First-principles data

According to r²SCAN+U+rVV10, Ni$_{3}$(PO$_{4}$)$_{2}$·8H$_{2}$O [C2/m] (at a temperature of 300 K) has a median group velocity v$_{g}$ of the heat carriers in the most thermally resistive direction of 1.8 km/s and a κ-weighted median phonon lifetime for transport along the least conductive direction of 13 ps.
According to DFT-r2SCAN, ScTiGa$_{4}$ [I$\bar{4}$m2] has an average volume per atom of 16.5 A^3/atom.
According to r²SCAN+U, Ba$_{2}$NiFe$_{10}$Sn$_{2}$O$_{22}$ [P$\bar{3}$m1] has a root mean square atomic displacement (Sn, ∥ c, 298 K) of 0.060 Å, an rms vibrational amplitude of tin in a direction perpendicular to c at 298 K of 0.056 Å, a root mean square atomic displacement (O, ∥ c, 298 K) of 0.079 Å and an rms vibrational amplitude of oxygen in a direction perpendicular to c at 298 K of 0.078 Å.
At the DFT-PBEsol level, DyCuGe [P63mc] shows an enthalpy of formation of -0.73 eV/atom.